Ti3Cu4Al (Pmm2, no. 25), Pd on the Cu site (site 3 of 3), 1 out of 16 by HSE06 → energy of substitution -1.2 eV
PtCoO2 delafossite, Cu on the Pt site, 1 out of 7 by r2SCAN+rVV10 → energy of substitution 0.1 eV
AgSbS (Pnma, no. 62), N on the S site, 1 out of 8 by SCAN+rVV10 (remark: doubtful: it includes the strain energy of another functional's geometry) → energy of substitution 2.6 eV
Ga3AlTeSe3 (P3m1, no. 156), Br on the Te site (next to 3 Al), 1 out of 6 by rVV10 → energy of substitution 0.1 eV